1. CuPO₄ [Pnma]: DFT (r2SCAN) mh* along b 0.94 m0, hole effective mass along the a axis 8.6 m0, effective mass of holes in the c direction 30 m0
2. tetragonal Sm₂O₂Te(101)/monoclinic Ba₃As₁₄(010) interface: r2SCAN+rVV10 ideal work of separation 0.53 J m-2, d_min (film–substrate) 2.48 Å, interface dipole -1.49 eV
3. VRu2Si [Fm-3m], at 10 GPa: SevenNet-0 (machine-learned potential) (remark: not the ground state) lowest q = 0 optical phonon frequency ν_opt (minus sign if imaginary) 94.00 1/cm
4. Li5Tl2 [R-3m]: DFT (r2SCAN) unscreened intraband plasma energy 5.83 eV, minimum unscreened ħω_p over polarizations 5.75 eV, lowest plasmon excitation energy 10.39 eV, localised surface plasmon Q factor (−ε1/ε2) for 633 nm light 1.1, solar absorptance at zero transmittance 31 %, light transmittance τv of a 10 nm layer 49 %
5. CsAsF6 [R-3m]: DFT (r2SCAN) bulk modulus B 16 GPa
6. Th₅As₄Te [C2/m]: r2SCAN+rVV10, from the Fermi surface average plasma frequency 3.91 eV
7. skutterudite Ge₃Ir₂S₃, P_S center, 18f position, fractional coordinates 0.05, 0.6, 0.1, synthesis conditions most favouring the defect: r2SCAN with HSE06 band edges defect formation energy E^f for a mid-gap Fermi level -0.24 eV
8. Nb₇Fe₃B₈ [P6/mmm]: DFT (r2SCAN) first-neighbor distance r(B–B) 1.82 Å, Fe–B nearest-neighbor distance 2.36 Å, Nb–B nearest-neighbor distance 2.40 Å